Simulation summary

We ran G₀W₀@r²SCAN on RbHSeO3 (P1) and found that its lowest direct r2SCAN+G0W0 bandgap is 7.24 eV and its G₀W₀/r²SCAN gap difference E_g(direct) − E_g(fundamental) is 0.03 eV.

We ran G₀W₀@r²SCAN on S3SbTl3 (R3m, No. 160) (start: r²SCAN) and found that its lowest direct r2SCAN+G0W0 bandgap is 2.21 eV and its G₀W₀/r²SCAN gap difference E_g(direct) − E_g(fundamental) is 0.03 eV.

We ran G₀W₀@r²SCAN on I2OSi2 (C2/m, No. 12) (start: r²SCAN) and found that its lowest direct r2SCAN+G0W0 bandgap is 2.06 eV and its G₀W₀/r²SCAN gap difference E_g(direct) − E_g(fundamental) is 0.08 eV.

We ran G₀W₀@r²SCAN on CoRh(BO3)2 (R-3) and found that its lowest direct r2SCAN+G0W0 bandgap is 2.43 eV and its G₀W₀/r²SCAN gap difference E_g(direct) − E_g(fundamental) is 0.04 eV.

When C2N4Th (I4/mcm, No. 140) (start: r²SCAN) is calculated with G₀W₀@r²SCAN, the lowest direct r2SCAN+G0W0 bandgap is 3.65 eV and the G₀W₀/r²SCAN gap difference E_g(direct) − E_g(fundamental) is 0.07 eV.

We ran G₀W₀@r²SCAN on YOBr3 (Cmc21) (start: r²SCAN) and found that its lowest direct r2SCAN+G0W0 bandgap is 3.35 eV and its G₀W₀/r²SCAN gap difference E_g(direct) − E_g(fundamental) is 0.00 eV.

We ran G₀W₀@r²SCAN on Rb2LiLuSb2 (P-4m2) (start: r²SCAN) and found that its lowest direct r2SCAN+G0W0 bandgap is 2.81 eV and its G₀W₀/r²SCAN gap difference E_g(direct) − E_g(fundamental) is 0.23 eV.

When Br2KNa (R-3m, No. 166) (start: r²SCAN) is calculated with G₀W₀@r²SCAN, the lowest direct r2SCAN+G0W0 bandgap is 7.37 eV and the G₀W₀/r²SCAN gap difference E_g(direct) − E_g(fundamental) is 0.00 eV.